Compound	Space group	Functional	Computed min. direct gap [eV]
NaCuHgGeSSe3	#1	PBEsol0	1.714